First-principles data

Crystal	Space group	Method	Remark	Result
CuTaF6	I4/m	r2SCAN meta-GGA	-	net moment 0.00 μB/formula unit
Mn2Co2GeSi	P1	r2SCAN meta-GGA	-	magnetic moment per formula unit 8.55 μB
Ca4Cu3Ga	Amm2	r2SCAN meta-GGA	-	net moment 0.00 μB/formula unit
chalcopyrite CuAlSe2	-	r2SCAN+rVV10	-	magnetic moment 0.00 μB per formula unit
MoReTe4	P-6m2	revPBE	another spin order may be lower	net moment 0.77 μB/formula unit
BaB2CrO6	R-3	PBE+U	another spin order may be lower	net moment 2.0 μB/formula unit
FeAlO4	P21/c	DFT (PBEsol)	not the ground state	total spin moment per formula unit 2.99 μB
YAsTe3	P21/m	r2SCAN+rVV10	-	magnetic moment per formula unit 0.00 μB